Simulation summary

According to r2SCAN meta-GGA, Cu$_{2}$Al$_{2}$Se$_{3}$S(110) (C2) (outermost layer Se, subsurface Al and Se, from the bulk band edges) has a surface EA of 3.93 eV.